{"compound": "rhombohedral MgIn2SnBr6", "space_group": "No. 146", "method": "r2SCAN+rVV10", "Bader volume averaged over Mg sites [Å3]": 6.0, "Bader volume averaged over In sites [Å3]": 33.4, "Bader volume averaged over Sn sites [Å3]": 22.7, "Bader volume averaged over Br sites [Å3]": 37.8}
{"compound": "tetragonal Ti2VPd", "space_group": "No. 123", "method": "r2SCAN + SOC", "MAE/V [MJ/m³]": 0.065, "anisotropy energy E_ani [meV per magnetic atom]": 0.025}
{"compound": "orthorhombic Sc2Si(013) surface", "space_group": "No. 62", "method": "r2SCAN+rVV10", "work function Φ [eV]": 3.59}
{"compound": "monoclinic Fe2ZrI8", "space_group": "No. 12", "method": "r2SCAN+U+rVV10", "formation energy per atom [eV/atom]": -0.67}
{"compound": "monoclinic Sr2Mn(PO4)(P2O7)", "space_group": "No. 14", "method": "r2SCAN+U", "shear modulus [GPa]": 42, "Young's modulus [GPa]": 104}
{"compound": "orthorhombic TiW3B4", "space_group": "No. 25", "method": "r²SCAN", "formation energy per atom [eV/atom]": -0.60}
{"compound": "trigonal Ta3NbC2As2", "space_group": "No. 156", "method": "r²SCAN", "shear modulus [GPa]": 136, "Young's modulus [GPa]": 341, "Poisson's ratio ν": 0.25, "ρ_calc [g/cc]": 11.8, "bulk modulus [GPa]": 227, "A_U": 0.29}
{"compound": "hexagonal Ru2TiSn", "space_group": "No. 194", "method": "Boltzmann equation in r2SCAN+rVV10", "ratio of coherence conductivity κ_c to total lattice thermal conductivity κ_L at room temperature (BTE with the r2SCAN functional) [%]": 5.42, "average phonon linewidth-to-frequency ratio at room temperature from the Boltzmann transport equation with r2SCAN [%]": 3.03}
{"compound": "cubic Zr3InC(111) surface", "space_group": "No. 221", "method": "r²SCAN", "specific surface energy [J/m²]": 2.09}
{"compound": "orthorhombic Ag2TaNbO6", "space_group": "No. 18", "method": "r²SCAN", "magnitude of C_Q(Nb) [MHz]": 14.4, "highest-frequency Nb NQR line [MHz]": 2.25}
{"compound": "hexagonal Sc3Rh2PtGa3", "space_group": "No. 189", "method": "r²SCAN", "reflectance (λ = 450 nm) [%]": 50, "reflectance (λ = 550 nm) [%]": 50, "reflectance (λ = 633 nm) [%]": 44, "reflectance (λ = 650 nm) [%]": 44}
{"compound": "monoclinic C12H17PS3", "space_group": "No. 4", "method": "r2SCAN+rVV10", "electron effective mass along the b axis [m₀]": 2.4, "electron effective mass along [100] [m₀]": 3.0}
{"compound": "monoclinic K2GeCl4F2", "space_group": "No. 12", "method": "r²SCAN", "Bader volume averaged over K sites [Å3]": 21.1, "Bader volume averaged over Ge sites [Å3]": 7.4, "Bader volume averaged over Cl sites [Å3]": 30.8, "Bader volume averaged over F sites [Å3]": 17.2}
{"compound": "tetragonal CsNpF8", "space_group": "No. 129", "method": "r2SCAN shifted to the HSE06 gap + SOC", "n_⊥c (λ = 589 nm)": 1.92, "refractive index for 589 nm light polarised parallel to the c-axis": 1.94}
{"compound": "trigonal CaScPt2Zn2", "space_group": "No. 164", "method": "r²SCAN", "density of electronic states at ε_F [per eV per atom]": 0.67}
{"compound": "monoclinic HgSc2Se2Te2", "space_group": "No. 5", "system": "biaxial ε_∥ = +1.5%, (001) plane", "method": "N12", "elastic strain energy [meV/atom]": 1.474, "average of the two in-plane principal stresses (tension taken as positive) [GPa]": 0.550}
{"compound": "tetragonal Mg2PtSn", "space_group": "No. 123", "method": "PET-MAD-S 1.6 (machine-learned potential)", "bulk modulus B [GPa]": 61}
{"compound": "Li2Nb2Se3S", "space_group": "P3m1", "system": "-1.5% uniaxial strain along [11-20]", "method": "HSE", "lattice parameter along the a axis [Å]": 3.447, "c lattice constant [Å]": 13.45, "ρ_calc [g/cc]": 5.677, "nearest-neighbor distance averaged over all atoms [Å]": 2.564, "shortest Nb–neighbor distance in the first coordination shell [Å]": 2.499, "longest Nb–X distance (X = first-shell neighbor) [Å]": 2.604}
{"compound": "Nb2VRu", "space_group": "P4/mmm", "method": "r²SCAN", "imaginary part of the interband dielectric function at 0.5 eV": 72, "imaginary part of the interband dielectric function at 0.75 eV": 69, "imaginary part of the interband dielectric function at 1 eV": 58, "imaginary part of the interband dielectric function at 1.25 eV": 44, "imaginary part of the interband dielectric function at 1.5 eV": 34, "imaginary part of the interband dielectric function at 2 eV": 24}
{"compound": "Li2PtP2", "space_group": "P4/mbm", "method": "r²SCAN", "density of electronic states at ε_F [per eV per atom]": 0.25}
{"compound": "LaCuHf2N4", "space_group": "Cmcm", "system": "Hf on La's site", "method": "HSE", "remark": "further charges may be stable", "(+1/0) thermodynamic transition level above the valence band edge [eV]": 1.01, "(+1/0) thermodynamic transition level below the conduction band edge [eV]": 0.00}
{"compound": "CuAlSSe", "space_group": "No. 122", "system": "chemically disordered alloy", "method": "HSE", "bandgap calculated with spin–orbit coupling (SOC) [eV]": 2.66, "calculated E_g bowing factor [eV]": 0.22}
{"compound": "tetragonal CaPt2GaSi(100) surface", "space_group": "No. 129", "system": "4.1 Å thin film", "method": "r²SCAN", "specific surface energy [J/m²]": 1.11}
{"compound": "monoclinic Hf2Zr3TiN6", "space_group": "No. 12", "method": "r²SCAN", "T_lum (film thickness 10 nm) [%]": 62, "hyperbolic spectral bandwidth Δ(ħω) [eV]": 0.00, "average interband contribution to Im(ε) in the 800–2500 nm range": 15}